monoclinic MnVB6 (Cm); MACE-MPA-0 (machine-learned potential); transverse speed of sound in a polycrystal: 6.254 km/s; elastic Debye temperature: 1050 K
monoclinic CoPt4Cu7 (P2/m); MACE-MPA-0 (machine-learned potential); transverse speed of sound in a polycrystal: 2.089 km/s; elastic Debye temperature: 295.1 K
Zn2Ge2PAs3 (C2); DFT-PBEsol; transverse speed of sound in a polycrystal: 2.895 km/s; elastic Debye temperature: 343.4 K
monoclinic Y3LuSi4 (Cm); PET-MAD-S 1.6 (machine-learned potential); transverse speed of sound in a polycrystal: 3.320 km/s; elastic Debye temperature: 393.5 K
monoclinic MgSnPAs (Cc); DFT-PBEsol; transverse speed of sound in a polycrystal: 2.440 km/s; elastic Debye temperature: 273.9 K
SrRh2SiGe (Cm); MACE-MPA-0 (machine-learned potential); transverse speed of sound in a polycrystal: 2.638 km/s; elastic Debye temperature: 326.1 K
orthorhombic SbInO3 (Pna21); DFT-PBEsol; transverse speed of sound in a polycrystal: 2.131 km/s; elastic Debye temperature: 298.1 K
Sc3Cu4 (I4/mmm); DFT-r2SCAN; transverse speed of sound in a polycrystal: 2.746 km/s; elastic Debye temperature: 360.5 K
tetragonal Fe6PbSi (P4/mmm); DFT-PBEsol; transverse speed of sound in a polycrystal: 2.549 km/s; elastic Debye temperature: 371.2 K
cubic ordered Mg1.75Cd0.25Si (P-43m); PET-OMAD-S (machine-learned potential); transverse speed of sound in a polycrystal: 3.829 km/s; elastic Debye temperature: 456.6 K
orthorhombic Ca2CdO3 (Immm); DFT-PBEsol; transverse speed of sound in a polycrystal: 3.631 km/s; elastic Debye temperature: 508.3 K
monoclinic Cs3Rb3H3BrCl2 (Cm); DFT-PBEsol; transverse speed of sound in a polycrystal: 1.428 km/s; elastic Debye temperature: 145.5 K
trigonal Ni3AuSn2 (P3m1); MACE-MPA-0 (machine-learned potential); transverse speed of sound in a polycrystal: 2.056 km/s; elastic Debye temperature: 266.9 K
K2Na2MgZn3P4 (Fmm2); PET-MAD-S 1.6 (machine-learned potential); transverse speed of sound in a polycrystal: 2.690 km/s; elastic Debye temperature: 318.0 K
monoclinic Sr2Sc2O5 (C2/m); DFT-PBEsol; transverse speed of sound in a polycrystal: 3.174 km/s; elastic Debye temperature: 432.0 K
CuAg3In (Cm); PET-OMAD-S (machine-learned potential); transverse speed of sound in a polycrystal: 1.539 km/s; elastic Debye temperature: 203.8 K
Ti3Co2IrAl6 (Cmmm); PET-OMat-S (machine-learned potential); transverse speed of sound in a polycrystal: 3.703 km/s; elastic Debye temperature: 503.6 K
orthorhombic Ta4NbV2 (Cmmm); PET-OMAD-S (machine-learned potential); transverse speed of sound in a polycrystal: 2.006 km/s; elastic Debye temperature: 264.3 K
tetragonal MnRh2In4 (P4/mmm); DFT-PBEsol; transverse speed of sound in a polycrystal: 2.134 km/s; elastic Debye temperature: 271.4 K
orthorhombic Zr2NbTi3Ge2Si (Amm2); PET-MAD-S 1.6 (machine-learned potential); transverse speed of sound in a polycrystal: 3.402 km/s; elastic Debye temperature: 434.1 K
monoclinic Zn7S4TeSe2 (Cm); DFT-PBEsol; transverse speed of sound in a polycrystal: 2.521 km/s; elastic Debye temperature: 303.2 K
rhombohedral InGaAl5Sb7 (R3m); DFT-r2SCAN; transverse speed of sound in a polycrystal: 2.593 km/s; elastic Debye temperature: 275.6 K
monoclinic Cu2HgSnTe3Se (Cm); MACE-MPA-0 (machine-learned potential); transverse speed of sound in a polycrystal: 1.572 km/s; elastic Debye temperature: 169.3 K
tetragonal Zr5TiZn2In4 (I4/mmm); PET-OMat-S (machine-learned potential); transverse speed of sound in a polycrystal: 2.256 km/s; elastic Debye temperature: 274.7 K